the Cr-In compound CrIn (space group Fd-3m) was studied in WC, where its volume of the unit cell equals 280.8 Å³ and its number of atoms in the cell equals 16.

Li2ZnSiS4 (space group I-4) was studied in optB88-vdW, where its volume of the unit cell equals 311.3 Å³, its number of formula units Z equals 2 and its volume per atom equals 19.46 Å³.

Within r2SCAN+U, strontium lanthanum cobalt oxide (SrLa2CoO6) (space group P2_1) is found to have a volume of the unit cell of 319.0 Å³ and a number of formula units Z of 2.

AgReO2F4 (space group P-421m) was studied in r2SCAN+rVV10, where its volume of the unit cell (16 atoms) equals 233.0 Å³.